DFT results

Sc4Rh2Pd (R-3m, No. 166) / r2SCAN / ε″ (interband, 0.5 eV) 32 / ε″ (interband, 0.75 eV) 29 / ε″ (interband, 1 eV) 34 / ε″ (interband, 1.25 eV) 29 / ε″ (interband, 1.5 eV) 24 / ε″ (interband, 2 eV) 15
MgCd3Se4 (P-43m, No. 215), In_Cd center, in the growth that favours it most / r²SCAN+rVV10 with HSE06 band edges / defect formation energy at mid-gap -0.39 eV
SnO2 (Pnma, No. 62) / r2SCAN / calculated minimum direct energy gap 2.21 eV [measured: SnO2 (P42/mnm): band gap 3.5 eV (approximate)]
RaTiO3 (Pm-3m, No. 221), on the lattice of RaHfO3 / LDA / lowest ω_opt(Γ) (< 0 if imaginary) -387.8 1/cm / mean electronic dielectric constant ε∞ 7.361 / direction-averaged n(0) 2.713 / extraordinary minus ordinary refractive index 0.000
La3CoSn (Pm-3m), -1.6% biaxial strain in the (111) plane / HSE06 / lowest ω_opt(Γ) (< 0 if imaginary) 69.19 1/cm
TlSbTeSe (R3m) / r²SCAN+rVV10 / mh* (ab plane) 0.15 mₑ / mh* (∥ c) 0.11 mₑ
Ba3CaGe2 (Ibam) / r²SCAN shifted to the HSE06 gap / calculated absorption onset energy minus bandgap 0.07 eV / threshold energy for direct absorption of 10 per micrometer 1.49 eV / direct-transition absorption coefficient α(589 nm) 52 per μm / ideal solar cell efficiency for a 0.5 μm thick absorber with direct absorption only 6.1 %
Sc2Pd5Au5 (C2/m, No. 12) / r2SCAN / average QTAIM atomic volume of Sc 9.9 Å³ / average QTAIM atomic volume of Pd 16.9 Å³ / average QTAIM atomic volume of Au 18.9 Å³
N (P63/mmc, No. 194), +2% biaxial strain in the (0001) plane, other dimensions held / TASK (remark: doubtful: the differences between the cells may be largely numerical noise or rounding) / CBM effective mass 2.73 mₑ
SrCa2LaRu (P4/mmm) / r2SCAN / stiffness coefficient c11 43.2 GPa / stiffness coefficient c13 23.7 GPa / stiffness coefficient c33 74.2 GPa / stiffness coefficient c44 18.7 GPa / stiffness coefficient c66 8.0 GPa
NbAsTe (Immm) / r2SCAN / V/N 21 Å^3/atom
C24H22Na2O12P4 (P-1, No. 2) / r²SCAN+rVV10 / calculated minimum direct energy gap 3.14 eV